Nb11MoSb4 [P-4m2, no. 115] by r2SCAN => cell volume (Z = 1) 291.4 Å³, volume per atom 18.21 Å³
VSbO5 [C2/c, no. 15] by PBEsol => cell volume (Z = 4) 407.5 Å³